crystal; space group; system; method; remark; result
tetragonal V4Pd5; No. 139; -; DFT (r2SCAN); -; formation energy -0.24 eV/atom
trigonal HfCu2Si2; No. 164; -; DFT (r2SCAN); -; volume 15.9 Å³/atom
orthorhombic Sr(VO)2(AsO4)2; No. 19; -; r2SCAN+U shifted to the HSE06 gap; -; "refractive index at 589 nm (along a) 2.09; refractive index at 589 nm (along b) 1.95; refractive index at 589 nm (along c) 1.96"
monoclinic Sr4BiSbBr2; No. 11; -; DFT (r2SCAN); -; calculated smallest direct gap 1.140 eV
tetragonal Nb6MoPt; No. 139; -; DFT (r2SCAN); -; "plasma frequency 4.73 eV; rms Fermi velocity 4.28 ×10⁵ m/s; resistivity times mean free path 11.4 ×10⁻¹⁶ Ω m²; lowest plasma frequency 4.05 eV; highest plasma frequency 5.03 eV; resistivity times mean free path along best axis 10.1 ×10⁻¹⁶ Ω m²"
cubic FeScF6; No. 225; -; hybrid DFT (HSE06); -; sizes of the largest moments within atomic spheres (Fe) 4.16 μB
monoclinic MgCm2IrO6; No. 14; -; DFT (r2SCAN); -; "nearest neighbours (Ir–O) 2.00 Å; nearest neighbours (Mg–O) 2.04 Å; nearest neighbours (Cm–O) 2.33 Å"
Sb2TeSe5; Cmcm; (100) surface, ending in half a plane of Sb2TeSe5 over Sb2TeSe5; r2SCAN+rVV10; -; tensile surface stress averaged over directions -0.1 N/m
URuS3; Pnma; 99Ru Mössbauer spectrum; DFT (r2SCAN); -; "isomer shift against Ru metal (Ru) -0.68 mm/s; quadrupole coupling (Ru) -0.52 mm/s; field gradient Vzz (Ru) -6.73 ×10²¹ V/m²; field gradient's asymmetry (Ru) 0.40"
BaSr2CaPd; P4/mmm; -; DFT (r2SCAN); -; "site moments (Ba) 0.13 μB; site moments (Pd) 0.06 μB"
wurtzite-stannite Cu2CdGeS4; Pmn21; Cd on Cu's site; hybrid DFT (HSE06); further charges may be stable; "transition level above valence band (+1/0) 1.65 eV; transition level below conduction band (+1/0) 0.02 eV"
tetragonal LaCoP; No. 109; -; DFT (r2SCAN); -; "site moments (La) -0.14 μB; site moments (Co) 1.39 μB"
orthorhombic Cs2CdGeS4; No. 70; -; r2SCAN + spin-orbit coupling; -; r2SCAN gap with the coupling 2.98 eV
tetragonal TaNbGe2As2; No. 99; -; DFT (r2SCAN); -; states at the Fermi level 0.29 per eV per atom
Ca5YWO5NF6; P1; (1-10) surface; r2SCAN+rVV10; -; surface energy 0.93 J/m2
AlAs; -; substitutional silicon impurity at the aluminum site; hybrid DFT (HSE06); shallow levels aren't counted; only stable charge 1 e